Task: estimate the r2SCAN+rVV10 shifted to the HSE06 gap result for Cl6 Li1 Sc1 Sr1 (space group #163).
Answer: onset of direct absorption at 1 per μm 5.66 eV, calculated onset above band gap 0.03 eV, onset of direct absorption at 10 per μm 5.71 eV, direct absorption at 589 nm 0.00 per μm and efficiency of an ideal solar cell 0.5 μm thick by direct absorption 0.0 %

Task: estimate the r2SCAN+rVV10 shifted to the HSE06 gap result for C14H14F6N2O6S2 (space group #2).
Answer: onset of direct absorption at 1 per μm 4.05 eV, calculated onset above band gap 0.06 eV, direct absorption at 589 nm 0.00 per μm and efficiency of an ideal solar cell 0.5 μm thick by direct absorption 0.0 %

Q: What does r2SCAN shifted to the HSE06 gap give for Ga1 O6 Tb3 (space group #36) (remark: 4f levels left out)?
A: The onset of direct absorption at 1 per μm is 5.57 eV, the calculated onset above band gap is 0.24 eV, the onset of direct absorption at 10 per μm is 6.22 eV, the direct absorption at 589 nm is 0.00 per μm and the efficiency of an ideal solar cell 0.5 μm thick by direct absorption is 0.0 %.

Task: estimate the r2SCAN shifted to the HSE06 gap result for Co1 H6 Li1 Rb2 (space group #164).
Answer: onset of direct absorption at 1 per μm 4.82 eV, calculated onset above band gap 0.17 eV, onset of direct absorption at 10 per μm 6.46 eV, direct absorption at 589 nm 0.00 per μm and efficiency of an ideal solar cell 0.5 μm thick by direct absorption 0.0 %

Task: estimate the r2SCAN+U shifted to the HSE06 gap result for Co1 F2 (space group #60).
Answer: onset of direct absorption at 1 per μm 5.28 eV, calculated onset above band gap 0.29 eV, onset of direct absorption at 10 per μm 7.29 eV, direct absorption at 589 nm 0.00 per μm and efficiency of an ideal solar cell 0.5 μm thick by direct absorption 0.0 %

Q: What does r2SCAN shifted to the HSE06 gap give for Tl2PbCuF6 (space group P-1)?
A: The onset of direct absorption at 1 per μm is 4.17 eV, the calculated onset above band gap is 0.07 eV, the onset of direct absorption at 10 per μm is 4.87 eV, the direct absorption at 589 nm is 0.00 per μm and the efficiency of an ideal solar cell 0.5 μm thick by direct absorption is 0.0 %.

Task: estimate the r2SCAN shifted to the HSE06 gap result for Br2 F6 Rb3 Ta1 (space group #12).
Answer: onset of direct absorption at 1 per μm 4.76 eV, calculated onset above band gap 0.30 eV, onset of direct absorption at 10 per μm 7.39 eV, direct absorption at 589 nm 0.00 per μm and efficiency of an ideal solar cell 0.5 μm thick by direct absorption 0.0 %

Task: estimate the r2SCAN shifted to the HSE06 gap result for LiBF4 (space group P3121).
Answer: onset of direct absorption at 1 per μm 11.45 eV, calculated onset above band gap 0.59 eV, onset of direct absorption at 10 per μm 11.85 eV, direct absorption at 589 nm 0.00 per μm and efficiency of an ideal solar cell 0.5 μm thick by direct absorption 0.0 %

Task: estimate the r2SCAN+rVV10 shifted to the HSE06 gap result for C11H13N2O2PS (space group #2).
Answer: onset of direct absorption at 1 per μm 4.04 eV, calculated onset above band gap 0.01 eV, onset of direct absorption at 10 per μm 4.11 eV, direct absorption at 589 nm 0.00 per μm and efficiency of an ideal solar cell 0.5 μm thick by direct absorption 0.0 %

Task: estimate the r2SCAN+U shifted to the HSE06 gap result for As1 C1 Fe1 Li2 O7 (space group #11).
Answer: onset of direct absorption at 1 per μm 4.06 eV, calculated onset above band gap 0.41 eV, onset of direct absorption at 10 per μm 4.76 eV, direct absorption at 589 nm 0.00 per μm and efficiency of an ideal solar cell 0.5 μm thick by direct absorption 0.2 %

Q: What does r2SCAN shifted to the HSE06 gap give for Na2Bi(AsO4)(CO3) (space group P21/m)?
A: The onset of direct absorption at 1 per μm is 4.97 eV, the calculated onset above band gap is 0.10 eV, the onset of direct absorption at 10 per μm is 5.05 eV, the direct absorption at 589 nm is 0.00 per μm and the efficiency of an ideal solar cell 0.5 μm thick by direct absorption is 0.0 %.

Task: estimate the r2SCAN shifted to the HSE06 gap result for F5 K2 Nb1 O1 (space group #79).
Answer: onset of direct absorption at 1 per μm 6.80 eV, calculated onset above band gap 0.18 eV, onset of direct absorption at 10 per μm 7.50 eV, direct absorption at 589 nm 0.00 per μm and efficiency of an ideal solar cell 0.5 μm thick by direct absorption 0.0 %

Task: estimate the r2SCAN shifted to the HSE06 gap result for Ba1 Hf1 O9 Si3 (space group #188).
Answer: onset of direct absorption at 1 per μm 7.44 eV, calculated onset above band gap 0.96 eV, onset of direct absorption at 10 per μm 7.76 eV, direct absorption at 589 nm 0.00 per μm and efficiency of an ideal solar cell 0.5 μm thick by direct absorption 0.0 %

Q: What does r2SCAN shifted to the HSE06 gap give for Li1 Mo2 O8 Sb1 (space group #15)?
A: The onset of direct absorption at 1 per μm is 2.97 eV, the calculated onset above band gap is 0.18 eV, the onset of direct absorption at 10 per μm is 3.82 eV, the direct absorption at 589 nm is 0.00 per μm and the efficiency of an ideal solar cell 0.5 μm thick by direct absorption is 4.7 %.

Q: What does r2SCAN shifted to the HSE06 gap give for Nb-1212 (Sr2GdCu2NbO8) (space group #140)?
A: The onset of direct absorption at 1 per μm is 3.23 eV, the calculated onset above band gap is 0.64 eV, the onset of direct absorption at 10 per μm is 3.32 eV, the direct absorption at 589 nm is 0.00 per μm and the efficiency of an ideal solar cell 0.5 μm thick by direct absorption is 2.0 %.

Q: What does r2SCAN shifted to the HSE06 gap give for La2YSbO7 (space group Imma)?
A: The onset of direct absorption at 1 per μm is 4.99 eV, the calculated onset above band gap is 0.46 eV, the onset of direct absorption at 10 per μm is 5.78 eV, the direct absorption at 589 nm is 0.00 per μm and the efficiency of an ideal solar cell 0.5 μm thick by direct absorption is 0.0 %.

Task: estimate the r2SCAN shifted to the HSE06 gap result for Cl3 Gd5 O10 Se2 (space group #12).
Answer: onset of direct absorption at 1 per μm 5.77 eV, calculated onset above band gap 0.43 eV, onset of direct absorption at 10 per μm 6.13 eV, direct absorption at 589 nm 0.00 per μm and efficiency of an ideal solar cell 0.5 μm thick by direct absorption 0.0 %

Task: estimate the r2SCAN shifted to the HSE06 gap result for Au1 H4 Li1 Rb2 (space group #70).
Answer: onset of direct absorption at 1 per μm 3.27 eV, calculated onset above band gap 0.33 eV, onset of direct absorption at 10 per μm 3.85 eV, direct absorption at 589 nm 0.00 per μm and efficiency of an ideal solar cell 0.5 μm thick by direct absorption 2.2 %

Q: What does r2SCAN+rVV10 shifted to the HSE06 gap give for Ag1 Cd1 Cl5 Na2 (space group #36)?
A: The onset of direct absorption at 1 per μm is 4.57 eV, the calculated onset above band gap is 0.54 eV, the onset of direct absorption at 10 per μm is 5.51 eV, the direct absorption at 589 nm is 0.00 per μm and the efficiency of an ideal solar cell 0.5 μm thick by direct absorption is 0.0 %.

Q: What does r2SCAN+rVV10 shifted to the HSE06 gap give for quadruple perovskite Cs4Bi2CdCl12?
A: The onset of direct absorption at 1 per μm is 4.13 eV, the calculated onset above band gap is 0.27 eV, the onset of direct absorption at 10 per μm is 4.34 eV, the direct absorption at 589 nm is 0.00 per μm and the efficiency of an ideal solar cell 0.5 μm thick by direct absorption is 0.0 %.

Q: What does r2SCAN+rVV10 shifted to the HSE06 gap give for Cl4 K1 Nb1 O1 (space group #5)?
A: The onset of direct absorption at 1 per μm is 3.75 eV, the calculated onset above band gap is 0.07 eV, the onset of direct absorption at 10 per μm is 3.89 eV, the direct absorption at 589 nm is 0.00 per μm and the efficiency of an ideal solar cell 0.5 μm thick by direct absorption is 0.4 %.

Task: estimate the r2SCAN+rVV10 shifted to the HSE06 gap result for C5H6CdCl3N3O2 (space group #15).
Answer: onset of direct absorption at 1 per μm 3.37 eV, calculated onset above band gap 0.00 eV, onset of direct absorption at 10 per μm 3.53 eV, direct absorption at 589 nm 0.00 per μm and efficiency of an ideal solar cell 0.5 μm thick by direct absorption 1.9 %

Task: estimate the r2SCAN shifted to the HSE06 gap result for Cu1 O16 W4 Zn3 (space group #3).
Answer: onset of direct absorption at 1 per μm 3.33 eV, calculated onset above band gap 0.20 eV, onset of direct absorption at 10 per μm 5.36 eV, direct absorption at 589 nm 0.00 per μm and efficiency of an ideal solar cell 0.5 μm thick by direct absorption 1.2 %

Q: What does r2SCAN+U+rVV10 shifted to the HSE06 gap give for C4H6Mn2O6 (space group #14)?
A: The onset of direct absorption at 1 per μm is 4.79 eV, the calculated onset above band gap is 0.16 eV, the onset of direct absorption at 10 per μm is 5.20 eV, the direct absorption at 589 nm is 0.00 per μm and the efficiency of an ideal solar cell 0.5 μm thick by direct absorption is 0.0 %.

Task: estimate the r2SCAN+rVV10 shifted to the HSE06 gap result for K2SrI2Cl2 (space group I4/mmm).
Answer: onset of direct absorption at 1 per μm 4.80 eV, calculated onset above band gap 0.04 eV, onset of direct absorption at 10 per μm 5.86 eV, direct absorption at 589 nm 0.00 per μm and efficiency of an ideal solar cell 0.5 μm thick by direct absorption 0.0 %

Task: estimate the r2SCAN+rVV10 shifted to the HSE06 gap result for Al3 Cl12 Ho1 (space group #151) (remark: 4f levels left out).
Answer: onset of direct absorption at 1 per μm 5.81 eV, calculated onset above band gap 0.05 eV, onset of direct absorption at 10 per μm 7.29 eV, direct absorption at 589 nm 0.00 per μm and efficiency of an ideal solar cell 0.5 μm thick by direct absorption 0.0 %

Task: estimate the r2SCAN+U+rVV10 shifted to the HSE06 gap result for RbHgMnCl5 (space group C2/c).
Answer: onset of direct absorption at 1 per μm 3.32 eV, calculated onset above band gap 0.28 eV, onset of direct absorption at 10 per μm 3.82 eV, direct absorption at 589 nm 0.00 per μm and efficiency of an ideal solar cell 0.5 μm thick by direct absorption 2.0 %

Task: estimate the r2SCAN+U shifted to the HSE06 gap result for Fe2 O5 Te1 (space group #14).
Answer: onset of direct absorption at 1 per μm 3.56 eV, calculated onset above band gap 0.16 eV, onset of direct absorption at 10 per μm 3.65 eV, direct absorption at 589 nm 0.00 per μm and efficiency of an ideal solar cell 0.5 μm thick by direct absorption 1.0 %

Q: What does r2SCAN shifted to the HSE06 gap give for Al1 Ga1 S5 Sr2 (space group #36)?
A: The onset of direct absorption at 1 per μm is 3.44 eV, the calculated onset above band gap is 0.34 eV, the onset of direct absorption at 10 per μm is 4.35 eV, the direct absorption at 589 nm is 0.00 per μm and the efficiency of an ideal solar cell 0.5 μm thick by direct absorption is 1.6 %.

Q: What does r2SCAN shifted to the HSE06 gap give for F5 In1 Mg1 (space group #15)?
A: The onset of direct absorption at 1 per μm is 7.33 eV, the calculated onset above band gap is 0.26 eV, the onset of direct absorption at 10 per μm is 8.04 eV, the direct absorption at 589 nm is 0.00 per μm and the efficiency of an ideal solar cell 0.5 μm thick by direct absorption is 0.0 %.

Q: What does r2SCAN+rVV10 shifted to the HSE06 gap give for Br2 I2 Th1 (space group #12)?
A: The onset of direct absorption at 1 per μm is 3.96 eV, the calculated onset above band gap is 0.30 eV, the onset of direct absorption at 10 per μm is 4.13 eV, the direct absorption at 589 nm is 0.00 per μm and the efficiency of an ideal solar cell 0.5 μm thick by direct absorption is 0.1 %.

Task: estimate the r2SCAN shifted to the HSE06 gap result for Mg2 Na3 O6 Sb1 (space group #12).
Answer: onset of direct absorption at 1 per μm 5.29 eV, calculated onset above band gap 0.15 eV, onset of direct absorption at 10 per μm 5.65 eV, direct absorption at 589 nm 0.00 per μm and efficiency of an ideal solar cell 0.5 μm thick by direct absorption 0.0 %